DFT results

| compound | space group | method | result |
|---|---|---|---|
| Sn3InIr2Ca2 | Cm, monoclinic | r²SCAN | ΔE_hull 0.0 meV atom⁻¹; energy of cohesion 4.45 eV per atom; DOS at the Fermi level 0.39 per eV per atom; Sommerfeld constant without mass enhancement 7.44 mJ/(mol K²); calculated density 8.72 g cm⁻³; E_form (SOC) -0.613 eV per atom |
| Cr2VSi6 | C222, orthorhombic | r²SCAN | ΔE_hull 25 meV atom⁻¹; energy of cohesion 4.71 eV per atom; DOS at the Fermi level 0.25 per eV per atom; Sommerfeld constant without mass enhancement 5.22 mJ/(mol K²); calculated density 5.01 g cm⁻³ |
| Ni4Cu2Al | P21/m | r²SCAN | ΔE_hull 75 meV atom⁻¹; energy of cohesion 4.45 eV per atom; DOS at the Fermi level 0.73 per eV per atom; Sommerfeld constant without mass enhancement 12.11 mJ/(mol K²); calculated density 8.36 g cm⁻³ |
| Ga2ZnHf | P4/mmm, tetragonal | r²SCAN | ΔE_hull 0.0 meV atom⁻¹; energy of cohesion 3.80 eV per atom; DOS at the Fermi level 0.23 per eV per atom; Sommerfeld constant without mass enhancement 2.20 mJ/(mol K²); calculated density 9.84 g cm⁻³; E_form (SOC) -0.420 eV per atom |
| Ga2Co2LaB | P4/mmm, tetragonal | PBEsol+DMFT | γel 31.896 mJ/(mol K²) |
| Ga3Co2Ta3 | P-62m, hexagonal | PBEsol+DMFT | γel 27.712 mJ/(mol K²) |
| Pd2Ca2Sr | P4/mbm, tetragonal | r²SCAN | ΔE_hull 63 meV atom⁻¹; energy of cohesion 3.36 eV per atom; DOS at the Fermi level 0.29 per eV per atom; Sommerfeld constant without mass enhancement 3.35 mJ/(mol K²); calculated density 4.73 g cm⁻³ |
| Sn3PdY3 | C2/m, monoclinic | r²SCAN | ΔE_hull 11 meV atom⁻¹; energy of cohesion 4.65 eV per atom; DOS at the Fermi level 0.45 per eV per atom; Sommerfeld constant without mass enhancement 7.35 mJ/(mol K²); calculated density 6.84 g cm⁻³; E_form (SOC) -0.901 eV per atom |
| In3Zr2Hf4C3 | C2/c, monoclinic | r²SCAN | ΔE_hull 0.0 meV atom⁻¹; energy of cohesion 6.40 eV per atom; DOS at the Fermi level 0.24 per eV per atom; Sommerfeld constant without mass enhancement 6.7 mJ/(mol K²); calculated density 9.90 g cm⁻³; E_form (SOC) -0.827 eV per atom |
| AuCo2Ge4 | R-3m, rhombohedral | r²SCAN | ΔE_hull 47 meV atom⁻¹; energy of cohesion 4.07 eV per atom; DOS at the Fermi level 0.42 per eV per atom; Sommerfeld constant without mass enhancement 6.86 mJ/(mol K²); calculated density 9.35 g cm⁻³; E_form (SOC) -0.017 eV per atom |
| Y2CrMnSi2C | Cm | r²SCAN | ΔE_hull 3 meV atom⁻¹; energy of cohesion 5.18 eV per atom; DOS at the Fermi level 0.24 per eV per atom; Sommerfeld constant without mass enhancement 3.92 mJ/(mol K²); calculated density 5.07 g cm⁻³ |
| Zn2Sr3 | Immm, orthorhombic | r²SCAN | ΔE_hull 48 meV atom⁻¹; energy of cohesion 1.78 eV per atom; DOS at the Fermi level 0.93 per eV per atom; Sommerfeld constant without mass enhancement 10.95 mJ/(mol K²); calculated density 3.55 g cm⁻³ |
| CuPt4Ca2Sb3 | P-4m2, tetragonal | r²SCAN | ΔE_hull 63 meV atom⁻¹; energy of cohesion 4.58 eV per atom; DOS at the Fermi level 0.39 per eV per atom; Sommerfeld constant without mass enhancement 9.2 mJ/(mol K²); calculated density 10.09 g cm⁻³; E_form (SOC) -0.706 eV per atom |
| AuF | P21/m | r2SCAN+rVV10 | vibrational entropy at 50 K 9.2 J/(mol K); vibrational entropy at 100 K 23.6 J/(mol K); vibrational entropy at 200 K 47.4 J/(mol K); vibrational entropy at 298 K 64.4 J/(mol K); vibrational entropy at 600 K 97.4 J/(mol K); vibrational entropy at 1000 K 122.4 J/(mol K) |
| SnTi4Te8 | F-43m, cubic | PBEsol+DMFT | γel 77.09 mJ/(mol K²) |
| Tb4Na5Si4O16F | I-4, tetragonal | r2SCAN, quasi-harmonic to first order, at constant pressure, with the electrons' part, if any | r2SCAN isobaric heat capacity at room temperature 564 J/(mol K) |